Computed values

Within rVV10, C₁₂H₁₂S₄ (No. 14) (at 1 GPa) (remark: without LO-TO splitting) is found to have a highest Γ-point phonon frequency of 3034 cm-1.
Within DFT (LDA), Hg₃As₂I₂ (No. 12) (at 1 GPa) (remark: without LO-TO splitting) is found to have a highest Γ-point phonon frequency of 225 cm-1.
Within MACE-MPA-0+D3(BJ) (machine-learned potential), Sc₃SbSe₂Te₄ (No. 6) (remark: without LO-TO splitting) is found to have a highest Γ-point phonon frequency of 236 cm-1.
Nb₃N (No. 187) was studied in PET-MAD-S 1.6 (machine-learned potential) (remark: without LO-TO splitting), where its highest Γ-point phonon frequency equals 568 cm-1.